DFT results

At the HSE06+D3 level, β-gallium(II) sulfide shows a TD of 301 K. In experiments on it, the Debye temperature is 215 K (hexagonal).
According to r2SCAN, ordered Mg0.25Hg0.75As4 [P1] has a net magnetization of 0.00 μB/atom.
According to HSE06, Mo substituting for Zr (8-fold site) in Zr5Si3N [P63/mcm] (1 in 20) has a substitutional energy of 0.21 eV.
According to HSE06, CuRh2Ge [P4/mmm] has a frequency of the lowest Γ-point optical mode (negative values denote imaginary frequencies) of 92.40 cm⁻¹.
At the HSE06 level, an O monovacancy (VO) in ordered Cd0.5Zn0.5O [Pna21] (site 4a at 0.06 0.61 0.36) (remark: further charges may be stable) shows a transition level (0/2+) above Ev of 1.24 eV and a transition level (0/2+) below Ec of 0.36 eV.
According to HSE06, Na2SnOsO6 [C2/m] has a calculated band gap of 0.00 eV.
At the r2SCAN+rVV10 level, RbH (100) with a K2HgO2 (001) overlayer shows a work of separation W_sep of 0.19 J m-2, a closest atomic contact across the interface of 2.75 Å and an interface dipole of -0.51 eV.
According to rev-vdW-DF2, Ge2Sn3S2Se8 [P3m1] has a formation energy per atom of -0.26 eV/atom.
At the PBEsol level, BiMgRb [P4/nmm] shows a volume per atom of 35.1 Å³ per atom.
At the r2SCAN+rVV10 level, Rb2Pb2Se2S [C2/m] shows an average partial charge on rubidium by Bader partitioning of 0.80 e, an average partial charge on lead by Bader partitioning of 0.82 e, an average partial charge on selenium by Bader partitioning of -1.02 e and an average partial charge on sulfur by Bader partitioning of -1.21 e.
According to r2SCAN, MgSi8C8 [R-3m] has a shear modulus of 180 GPa and an E of 419 GPa.
According to r2SCAN+rVV10 with HSE06 band edges, a Mg-on-Ba antisite (MgBa) in CaAl2Si2-type Mg2BaAs2 (in the growth that favours it most) has a formation energy at the VBM for charge state +2 of 1.06 eV and a formation energy at the VBM for charge state 0 of 0.77 eV.
At the r2SCAN level, ZnSc3C [R-3c] shows a formation energy per atom of -0.53 eV/atom.
According to r2SCAN, BCBF [Cm] (remark: signs depend on the cell's orientation) has a Pockels coefficient r23 of 2.60 pm/V, a Pockels coefficient r13 of -1.39 pm/V, a Pockels coefficient r51 of -1.21 pm/V, a Pockels coefficient r33 of 0.65 pm/V, a Pockels coefficient r31 of 0.58 pm/V and a Pockels coefficient r62 of 0.57 pm/V.
According to r2SCAN, the (110) facet of ZnAgPd2 [I4/mmm] has a vacuum work function of 4.52 eV.
According to r2SCAN+rVV10 with HSE06 band edges, NaBr (100)/cubic GaN (110) has a VBM of NaBr relative to GaN of -0.794 eV and a CBM of NaBr relative to GaN of 1.54 eV.
At the r2SCAN+rVV10 level, high-temperature germanium diselenide shows a conduction-band effective mass of 0.90 mₑ.
At the PBEsol level, Hg2MgSeTe2 [Imm2] (at 3 GPa) shows a volume per atom of 29.9 Å³ per atom.
At the r2SCAN level, magnesium germanium nitride [Cm] shows a static k value of 9.0.
At the r2SCAN level, AlCuBaP2 [Cmme] shows a conduction-band effective mass of 0.33 mₑ.
At the MS-PBEl level, Ti4CaSrO10 [P1] (-3% biaxial strain in the (100) plane, other dimensions held) shows a calculated band gap of 3.30 eV.
According to r2SCAN, YPt6Al [P4/mmm] has an orbital-resolved DOS at EF for Y 4d (eV⁻¹ per Y atom) of 0.14, an orbital-resolved DOS at EF for Pt 5d (eV⁻¹ per Pt atom) of 0.79 and an orbital-resolved DOS at EF for Al 3p (eV⁻¹ per Al atom) of 0.11.
At the HSE06 level, a neutral I-on-Ge antisite (IGe) in CsGeBrI2 [P1] (30-atom cell) (remark: doubtful) shows a net spin magnetisation per cell of 0.250 μ_B and a maximum local spin moment of 0.097 μ_B.
At the r2SCAN level, Sc5SbTe4 [R-3m] shows a mass density of 5.55 g/cm^3, an E_hull (compound itself excluded from the hull) of -2 meV atom⁻¹, an E_coh of 4.49 eV/atom and a DOS at the Fermi level of 0.60 per eV per atom.
According to r2SCAN + spin-orbit coupling, GaNiFe6N2 [Fm-3m] has an orbital contribution to the Fe magnetic moment with spins oriented along the a axis of 0.056 μ_B, an orbital contribution to the Ni magnetic moment with spins oriented along the a axis of 0.085 μ_B and an orbital contribution to the N magnetic moment with spins oriented along the a axis of 0.003 μ_B.
At the r2SCAN level, In2ZnSiN4 [I-42m] shows a unit-cell edge length a of 4.714 Å, a lattice parameter c of 9.175 Å, a mass density of 6.176 g/cm^3 and a mean nearest-neighbour (NN) spacing of 1.898 Å.
At the DD-RSH-CAM level, an Al monovacancy (VAl) in Al2Ga3P3S3 [Pmm2] (remark: further charges may be stable) shows a transition level (+/3+) above Ev of 0.39 eV, a transition level (+/3+) below Ec of 2.57 eV, a transition level (-/+) above Ev of 1.08 eV, a transition level (-/+) below Ec of 1.88 eV, a double acceptor level (2-/-) above Ev of 2.11 eV and a double acceptor level (2-/-) below Ec of 0.85 eV.
At the r2SCAN level, ThAsS [P4/nmm] shows an occupied As 4p band center relative to the Fermi level of -3.57 eV, a per-atom electron population of the occupied S(3p) states of 4.5 and an occupied S 3p band center relative to the Fermi level of -4.80 eV.
At the r2SCAN level, AlPd6Se2 [I4mm] shows an elastic tensor component C11 of 157 GPa, an elastic tensor component C12 of 105 GPa, an elastic tensor component C13 of 95.5 GPa, an elastic tensor component C33 of 163 GPa, an elastic tensor component C44 of 23.9 GPa and an elastic tensor component C66 of 56.1 GPa.
According to r2SCAN, Al3Ta4Sc2C3 [C2/c] has an average atomic basin volume of scandium from Bader analysis of 11.1 Å3, an average atomic basin volume of tantalum from Bader analysis of 15.5 Å3, an average atomic basin volume of aluminum from Bader analysis of 20.2 Å3 and an average atomic basin volume of carbon from Bader analysis of 12.4 Å3.
At the r2SCAN+rVV10 level, Bi4In4Ba3 [Immm] shows a per-atom electron population of the occupied Ba(5p) states of 6.0, an occupied Ba 5p band center relative to the Fermi level of -14.17 eV, a per-atom electron population of the occupied In(5s) states of 1.5, an occupied In 5s band center relative to the Fermi level of -4.89 eV, a per-atom electron population of the occupied In(5p) states of 1.9 and a per-atom electron population of the occupied Bi(6s) states of 1.8.
At the r2SCAN+U+rVV10 shifted to the HSE06 gap level, ScCoKCl6 [C2] shows an absorption threshold for vertical transitions at α = 1 μm⁻¹ of 4.59 eV, a calculated E_onset − Eg of 0.11 eV, an absorption threshold for vertical transitions at α = 10 μm⁻¹ of 5.18 eV, an optical absorption coefficient for vertical transitions at a wavelength of 589 nm of 0.00 per μm and a theoretical maximum power conversion efficiency of a 0.5 μm thick solar cell from direct absorption of 0.0 %.